Ba$_2$LaTaO$_6$ (barium lanthanum tantalum oxide) (space group C2/m, no. 12); r²SCANh; net magnetic moment: 0.00 μB/formula unit
Cs$_2$Sn$_2$O$_3$ (cesium tin oxide) (space group Pnma, no. 62); HSEsol; net magnetic moment: 0.00 μB/formula unit
YIn$_6$P$_7$S$_{28}$ (space group I$\bar{4}$, no. 82); r2SCAN meta-GGA; net magnetic moment: 0.00 μB/formula unit
Na$_2$CoFeF$_6$ (sodium cobalt iron fluoride) (space group C2/m, no. 12); r2SCAN meta-GGA (remark: another spin order may be lower); net magnetic moment: 7.0 μB/formula unit
SrEuMnSe$_3$ (strontium europium manganese selenide) (space group Cmcm, no. 63); r²SCAN+rVV10; net magnetic moment: 0.00 μB/formula unit
Mn$_2$Fe$_4$CdGe (manganese iron cadmium germanide) (space group R$\bar{3}$m, no. 166); DFT (PBE) (remark: another spin order may be lower); net magnetic moment: 11.02 μB/formula unit
Sn$_4$As$_2$Se (space group R$\bar{3}$m, no. 166); r²SCAN+rVV10; net magnetic moment: 0.00 μB/formula unit
NdGeC$_6$ (space group P6/mmm, no. 191); r²SCAN+D4 (remark: 4f moments left out); net magnetic moment: 0.00 μB/formula unit